MgSiTeO6 (P-31c) by HSE06 → calculated band gap 5.22 eV
TaNi3Al2 (P4/mmm), with the lattice vectors of TaIr3Al2 by r2SCAN → density of states within about 0.2 eV of the Fermi level 0.807 states/eV per atom, Drude plasma energy (mean over directions) 5.852 eV, Drude plasma energy (in the basal plane) 6.165 eV, Drude plasma energy (along c) 5.169 eV, resistivity times mean free path, ρλ (mean over directions) 7.225 10⁻¹⁶ Ω m², resistivity times mean free path, ρλ (in the basal plane) 6.302 10⁻¹⁶ Ω m²
Hf2PdGa2 (P4/mbm) by r2SCAN → interband ε2 (0.5 eV) 39, interband ε2 (0.75 eV) 19, interband ε2 (1 eV) 22, interband ε2 (1.25 eV) 24, interband ε2 (1.5 eV) 21, interband ε2 (2 eV) 21
Sr3B2S6 (C2/c), Mn atom occupying a Sr lattice site, 8f (0.16, 0.49, 0.59) by r2SCAN with HSE06 band edges → zero phonon line (hole capture at charge -1) 2.38 eV, relaxation energy (hole capture at charge -1) 1.09 eV, mean phonon energy (hole capture at charge -1) 49 meV, lower bound on the Huang Rhys factor (hole capture at charge -1) 22.3, classical barrier to nonradiative capture (hole capture at charge -1) 0.38 eV, emission peak if radiative (hole capture at charge -1) 1.29 eV
amorphous Hf51Sc31Zr18 oxynitride with 23% N by r2SCAN+rVV10 (remark: a learned potential made the glass) → density 7.305 g/cm³, Young's modulus 151.137 GPa, mean coordination of the cations 5.987, mean bond length 2.127 Å, formation energy -3.242 eV/atom
Mn2OF3 (Pnma) by r2SCAN+U → energy above hull 54 meV/atom, density 4.14 g/cm³
SrAg2BS4 (I-42m) by r2SCAN → plasma frequency 2.33 eV, rms Fermi velocity 3.13 ×10⁵ m/s, resistivity times mean free path 32.2 ×10⁻¹⁶ Ω m², lowest plasma frequency 2.21 eV, highest plasma frequency 2.39 eV, resistivity times mean free path along best axis 30.6 ×10⁻¹⁶ Ω m²
β-PbO (Pbcm), N on O's site by r2SCAN+rVV10 with HSE06 band edges → transition level above valence band (0/-1) 1.13 eV, transition level below conduction band (0/-1) 1.83 eV
amorphous As16Ge14Se70 by r2SCAN with HSE06's shift (remark: a learned potential made the glass) → refractive index at 1550 nm 2.612
Hf2Zn2Ga (C2/m) by r2SCAN → interband ε2 (0.5 eV) 58, interband ε2 (0.75 eV) 47, interband ε2 (1 eV) 34, interband ε2 (1.25 eV) 29, interband ε2 (1.5 eV) 24, interband ε2 (2 eV) 16
TlHgI (P4/nmm) by r2SCAN+rVV10 → electron density of states mass 0.40 m_e, effective density of conduction states at 300 K 6.3e+18 per cm³, distance to the next conduction band 0.00 eV, hole mass 0.33 m_e, hole density of states mass 0.96 m_e, effective density of valence states at 300 K 2.4e+19 per cm³
skutterudite CoAs3 (Im-3), Ge on As's site by HSE06 → transition level above valence band (0/-1) 0.00 eV, transition level below conduction band (0/-1) 0.61 eV